{"compound": "K2Cr2O7", "space_group": "C2/c", "experiment": "K2Cr2O7 (P-1): standard entropy 291 J/(mol K) (298 K)", "method": "r²SCAN", "phonon contribution to the entropy (T = 50 K) [J/(mol K)]": 38, "phonon contribution to the entropy (T = 100 K) [J/(mol K)]": 103, "phonon contribution to the entropy (T = 200 K) [J/(mol K)]": 206, "phonon contribution to the entropy (T = 298 K) [J/(mol K)]": 282, "phonon contribution to the entropy (T = 600 K) [J/(mol K)]": 441, "phonon contribution to the entropy (T = 1000 K) [J/(mol K)]": 572}
{"compound": "Bi2Ge3Se6", "space_group": "R3m", "method": "r²SCAN+rVV10", "phonon contribution to the entropy (T = 50 K) [J/(mol K)]": 85, "phonon contribution to the entropy (T = 100 K) [J/(mol K)]": 208, "phonon contribution to the entropy (T = 200 K) [J/(mol K)]": 375, "phonon contribution to the entropy (T = 298 K) [J/(mol K)]": 480, "phonon contribution to the entropy (T = 600 K) [J/(mol K)]": 669, "phonon contribution to the entropy (T = 1000 K) [J/(mol K)]": 808}
{"compound": "CaMgSn", "space_group": "P-62m", "method": "r²SCAN", "phonon contribution to the entropy (T = 50 K) [J/(mol K)]": 10.8, "phonon contribution to the entropy (T = 100 K) [J/(mol K)]": 36.6, "phonon contribution to the entropy (T = 200 K) [J/(mol K)]": 78.3, "phonon contribution to the entropy (T = 298 K) [J/(mol K)]": 106.2, "phonon contribution to the entropy (T = 600 K) [J/(mol K)]": 156.9, "phonon contribution to the entropy (T = 1000 K) [J/(mol K)]": 195.0}
{"compound": "gamma-MnO2", "space_group": "C2/m", "experiment": "MnO2 (phase not stated): standard entropy 12.7 cal/(mol K) (298 K, nonstoichiometric compound)", "method": "r²SCAN+U", "phonon contribution to the entropy (T = 50 K) [J/(mol K)]": 0.9, "phonon contribution to the entropy (T = 100 K) [J/(mol K)]": 5.4, "phonon contribution to the entropy (T = 200 K) [J/(mol K)]": 21.3, "phonon contribution to the entropy (T = 298 K) [J/(mol K)]": 38.7, "phonon contribution to the entropy (T = 600 K) [J/(mol K)]": 81.0, "phonon contribution to the entropy (T = 1000 K) [J/(mol K)]": 116.7}
{"compound": "MgFeTi4O10", "space_group": "Amm2", "method": "r²SCAN+U", "phonon contribution to the entropy (T = 50 K) [J/(mol K)]": 10, "phonon contribution to the entropy (T = 100 K) [J/(mol K)]": 50, "phonon contribution to the entropy (T = 200 K) [J/(mol K)]": 162, "phonon contribution to the entropy (T = 298 K) [J/(mol K)]": 266, "phonon contribution to the entropy (T = 600 K) [J/(mol K)]": 502, "phonon contribution to the entropy (T = 1000 K) [J/(mol K)]": 694}
{"compound": "chalcopyrite AgInTe2", "method": "r²SCAN+rVV10", "phonon contribution to the entropy (T = 50 K) [J/(mol K)]": 43.6, "phonon contribution to the entropy (T = 100 K) [J/(mol K)]": 90.8, "phonon contribution to the entropy (T = 200 K) [J/(mol K)]": 152.4, "phonon contribution to the entropy (T = 298 K) [J/(mol K)]": 190.4, "phonon contribution to the entropy (T = 600 K) [J/(mol K)]": 259.2, "phonon contribution to the entropy (T = 1000 K) [J/(mol K)]": 310.0}
{"compound": "Mg2NiF6", "space_group": "P4_2/mnm", "method": "r²SCAN+U", "phonon contribution to the entropy (T = 50 K) [J/(mol K)]": 6.3, "phonon contribution to the entropy (T = 100 K) [J/(mol K)]": 35.1, "phonon contribution to the entropy (T = 200 K) [J/(mol K)]": 110.7, "phonon contribution to the entropy (T = 298 K) [J/(mol K)]": 177.3, "phonon contribution to the entropy (T = 600 K) [J/(mol K)]": 316.8, "phonon contribution to the entropy (T = 1000 K) [J/(mol K)]": 428.4}
{"compound": "C4H14F5N2Sc", "space_group": "Ibam", "method": "r²SCAN+rVV10", "phonon contribution to the entropy (T = 50 K) [J/(mol K)]": 34, "phonon contribution to the entropy (T = 100 K) [J/(mol K)]": 96, "phonon contribution to the entropy (T = 200 K) [J/(mol K)]": 213, "phonon contribution to the entropy (T = 298 K) [J/(mol K)]": 307, "phonon contribution to the entropy (T = 600 K) [J/(mol K)]": 533, "phonon contribution to the entropy (T = 1000 K) [J/(mol K)]": 759}
{"compound": "KHoBeF6", "space_group": "P21/m", "method": "r²SCAN", "phonon contribution to the entropy (T = 50 K) [J/(mol K)]": 18.9, "phonon contribution to the entropy (T = 100 K) [J/(mol K)]": 64.8, "phonon contribution to the entropy (T = 200 K) [J/(mol K)]": 151.2, "phonon contribution to the entropy (T = 298 K) [J/(mol K)]": 217.8, "phonon contribution to the entropy (T = 600 K) [J/(mol K)]": 356.4, "phonon contribution to the entropy (T = 1000 K) [J/(mol K)]": 466.2}
{"compound": "K3Tb(PO4)2", "space_group": "P2_1/m", "method": "r²SCAN", "phonon contribution to the entropy (T = 50 K) [J/(mol K)]": 24, "phonon contribution to the entropy (T = 100 K) [J/(mol K)]": 90, "phonon contribution to the entropy (T = 200 K) [J/(mol K)]": 209, "phonon contribution to the entropy (T = 298 K) [J/(mol K)]": 301, "phonon contribution to the entropy (T = 600 K) [J/(mol K)]": 500, "phonon contribution to the entropy (T = 1000 K) [J/(mol K)]": 666}
{"compound": "MgIn2F8", "space_group": "C2/m", "method": "r²SCAN", "phonon contribution to the entropy (T = 50 K) [J/(mol K)]": 19, "phonon contribution to the entropy (T = 100 K) [J/(mol K)]": 68, "phonon contribution to the entropy (T = 200 K) [J/(mol K)]": 173, "phonon contribution to the entropy (T = 298 K) [J/(mol K)]": 257, "phonon contribution to the entropy (T = 600 K) [J/(mol K)]": 431, "phonon contribution to the entropy (T = 1000 K) [J/(mol K)]": 568}
{"compound": "half-Heusler LuPtSb", "space_group": "F-43m", "method": "r²SCAN", "phonon contribution to the entropy (T = 50 K) [J/(mol K)]": 15.9, "phonon contribution to the entropy (T = 100 K) [J/(mol K)]": 48.0, "phonon contribution to the entropy (T = 200 K) [J/(mol K)]": 93.3, "phonon contribution to the entropy (T = 298 K) [J/(mol K)]": 121.8, "phonon contribution to the entropy (T = 600 K) [J/(mol K)]": 173.4, "phonon contribution to the entropy (T = 1000 K) [J/(mol K)]": 211.5}
{"compound": "fluorite CaF2", "experiment": "standard entropy 68.5 J/(mol K) (298 K)", "method": "r²SCAN", "phonon contribution to the entropy (T = 50 K) [J/(mol K)]": 2.4, "phonon contribution to the entropy (T = 100 K) [J/(mol K)]": 13.8, "phonon contribution to the entropy (T = 200 K) [J/(mol K)]": 43.5, "phonon contribution to the entropy (T = 298 K) [J/(mol K)]": 67.8, "phonon contribution to the entropy (T = 600 K) [J/(mol K)]": 116.4, "phonon contribution to the entropy (T = 1000 K) [J/(mol K)]": 153.9}
{"compound": "ordered RuSb1.5P0.5", "space_group": "Pm", "method": "r²SCAN", "phonon contribution to the entropy (T = 50 K) [J/(mol K)]": 6.6, "phonon contribution to the entropy (T = 100 K) [J/(mol K)]": 27.0, "phonon contribution to the entropy (T = 200 K) [J/(mol K)]": 64.5, "phonon contribution to the entropy (T = 298 K) [J/(mol K)]": 91.2, "phonon contribution to the entropy (T = 600 K) [J/(mol K)]": 141.3, "phonon contribution to the entropy (T = 1000 K) [J/(mol K)]": 179.1}
{"compound": "Ag2SnTe3", "space_group": "Cmc2_1", "method": "r²SCAN+rVV10", "phonon contribution to the entropy (T = 50 K) [J/(mol K)]": 72.0, "phonon contribution to the entropy (T = 100 K) [J/(mol K)]": 144.0, "phonon contribution to the entropy (T = 200 K) [J/(mol K)]": 237.0, "phonon contribution to the entropy (T = 298 K) [J/(mol K)]": 294.6, "phonon contribution to the entropy (T = 600 K) [J/(mol K)]": 397.8, "phonon contribution to the entropy (T = 1000 K) [J/(mol K)]": 474.0}
{"compound": "Ag2BeSnSe4", "space_group": "I-42m", "method": "r²SCAN+rVV10", "phonon contribution to the entropy (T = 50 K) [J/(mol K)]": 63.2, "phonon contribution to the entropy (T = 100 K) [J/(mol K)]": 136.8, "phonon contribution to the entropy (T = 200 K) [J/(mol K)]": 244.0, "phonon contribution to the entropy (T = 298 K) [J/(mol K)]": 316.0, "phonon contribution to the entropy (T = 600 K) [J/(mol K)]": 449.6, "phonon contribution to the entropy (T = 1000 K) [J/(mol K)]": 550.4}
{"compound": "SrRh4Si3", "space_group": "P4/mmm", "method": "r²SCAN", "phonon contribution to the entropy (T = 50 K) [J/(mol K)]": 15.2, "phonon contribution to the entropy (T = 100 K) [J/(mol K)]": 61.6, "phonon contribution to the entropy (T = 200 K) [J/(mol K)]": 151.2, "phonon contribution to the entropy (T = 298 K) [J/(mol K)]": 219.2, "phonon contribution to the entropy (T = 600 K) [J/(mol K)]": 350.4, "phonon contribution to the entropy (T = 1000 K) [J/(mol K)]": 450.4}
{"compound": "Ga2(HPO3)3", "space_group": "P6_3/m", "method": "r²SCAN", "phonon contribution to the entropy (T = 50 K) [J/(mol K)]": 19, "phonon contribution to the entropy (T = 100 K) [J/(mol K)]": 63, "phonon contribution to the entropy (T = 200 K) [J/(mol K)]": 160, "phonon contribution to the entropy (T = 298 K) [J/(mol K)]": 245, "phonon contribution to the entropy (T = 600 K) [J/(mol K)]": 449, "phonon contribution to the entropy (T = 1000 K) [J/(mol K)]": 632}
{"compound": "Zn3Sn2O7", "space_group": "Cmc2_1", "method": "r²SCAN", "phonon contribution to the entropy (T = 50 K) [J/(mol K)]": 16, "phonon contribution to the entropy (T = 100 K) [J/(mol K)]": 62, "phonon contribution to the entropy (T = 200 K) [J/(mol K)]": 162, "phonon contribution to the entropy (T = 298 K) [J/(mol K)]": 246, "phonon contribution to the entropy (T = 600 K) [J/(mol K)]": 427, "phonon contribution to the entropy (T = 1000 K) [J/(mol K)]": 574}
{"compound": "Ni2Si(P2O7)2", "space_group": "C2/c", "method": "r²SCAN+U", "phonon contribution to the entropy (T = 50 K) [J/(mol K)]": 17, "phonon contribution to the entropy (T = 100 K) [J/(mol K)]": 74, "phonon contribution to the entropy (T = 200 K) [J/(mol K)]": 202, "phonon contribution to the entropy (T = 298 K) [J/(mol K)]": 317, "phonon contribution to the entropy (T = 600 K) [J/(mol K)]": 588, "phonon contribution to the entropy (T = 1000 K) [J/(mol K)]": 825}
{"compound": "CsBrF", "space_group": "I4/mmm", "method": "r²SCAN+rVV10", "phonon contribution to the entropy (T = 50 K) [J/(mol K)]": 27.9, "phonon contribution to the entropy (T = 100 K) [J/(mol K)]": 61.8, "phonon contribution to the entropy (T = 200 K) [J/(mol K)]": 106.5, "phonon contribution to the entropy (T = 298 K) [J/(mol K)]": 135.0, "phonon contribution to the entropy (T = 600 K) [J/(mol K)]": 186.3, "phonon contribution to the entropy (T = 1000 K) [J/(mol K)]": 224.1}
{"compound": "Cu2HgSiSe4", "space_group": "Pmn21", "method": "r²SCAN", "phonon contribution to the entropy (T = 50 K) [J/(mol K)]": 53.6, "phonon contribution to the entropy (T = 100 K) [J/(mol K)]": 126.4, "phonon contribution to the entropy (T = 200 K) [J/(mol K)]": 235.2, "phonon contribution to the entropy (T = 298 K) [J/(mol K)]": 307.2, "phonon contribution to the entropy (T = 600 K) [J/(mol K)]": 442.4, "phonon contribution to the entropy (T = 1000 K) [J/(mol K)]": 543.2}
{"compound": "CrB-type ZrSi", "method": "r²SCAN", "phonon contribution to the entropy (T = 50 K) [J/(mol K)]": 1.8, "phonon contribution to the entropy (T = 100 K) [J/(mol K)]": 10.4, "phonon contribution to the entropy (T = 200 K) [J/(mol K)]": 30.8, "phonon contribution to the entropy (T = 298 K) [J/(mol K)]": 47.2, "phonon contribution to the entropy (T = 600 K) [J/(mol K)]": 79.6, "phonon contribution to the entropy (T = 1000 K) [J/(mol K)]": 104.4}
{"compound": "Sr3(BO3)As", "space_group": "P6_3/mmc", "method": "r²SCAN", "phonon contribution to the entropy (T = 50 K) [J/(mol K)]": 20.8, "phonon contribution to the entropy (T = 100 K) [J/(mol K)]": 70.4, "phonon contribution to the entropy (T = 200 K) [J/(mol K)]": 152.8, "phonon contribution to the entropy (T = 298 K) [J/(mol K)]": 212.0, "phonon contribution to the entropy (T = 600 K) [J/(mol K)]": 331.2, "phonon contribution to the entropy (T = 1000 K) [J/(mol K)]": 426.4}